First-principles data

Task: estimate the r2SCAN meta-GGA result for CmHO (space group F-43m, cubic).
Answer: number of electrons in occupied 1s states per H atom 1.2 and mean energy of the filled hydrogen 1s states measured from the valence band edge -2.84 eV

Task: estimate the r2SCAN meta-GGA result for Zr7O8N4 (space group P1, triclinic).
Answer: stiffness coefficient c24 -12.2 GPa, stiffness coefficient c25 -9.4 GPa, stiffness coefficient c26 28.1 GPa, stiffness coefficient c34 17.3 GPa, stiffness coefficient c35 -7.6 GPa and stiffness coefficient c36 -16.5 GPa

Task: estimate the HSE06 hybrid DFT result for Ca3Cd2P4 (space group C2/m, monoclinic) (remark: without LO-TO splitting).
Answer: highest phonon wavenumber at q = 0 (without LO–TO splitting) 413 cm-1

Q: What does r²SCAN+rVV10 give for a F-for-O substitution (site 3 of 4) in Ca3Mn2O7 (space group Cmc21, orthorhombic) (1 in 28) (remark: not the ground state)?
A: The total spin moment per cell is 25 Bohr magnetons and the largest on-site spin moment is 2.764 Bohr magnetons.

Task: estimate the HSE06 hybrid DFT result for Li4Mn3Sn2O9 (space group P63cm, hexagonal).
Answer: calculated VBM–CBM gap 2.30 eV

Task: estimate the r²SCAN+rVV10 result for the (10-11) face of Te4S (space group P3221, trigonal).
Answer: surface energy γ 0.30 J m-2

Q: What does r2SCAN meta-GGA give for SrLaGa3 (space group Cmcm, orthorhombic) (remark: metallic, and in good metals electrons carry most of the heat)?
A: The B/G ratio is 1.31, the longitudinal sound velocity vL is 4.21 km s⁻¹, the speed of sound (transverse waves) is 2.59 km s⁻¹, the Debye sound velocity vD is 2.86 km s⁻¹, the Debye temperature TD is 285 K and the minimum lattice contribution to the thermal conductivity is 0.58 W/mK.

Task: estimate the r2SCAN meta-GGA result for Li4Be3(AsO4)3Cl (space group P-43n) (at 300 K).
Answer: frequency ω at which the normalized cumulative κL of 100 nm grains reaches 50% 71 cm-1 and frequency ω at which the normalized cumulative κL of 100 nm grains reaches 90% 147 cm-1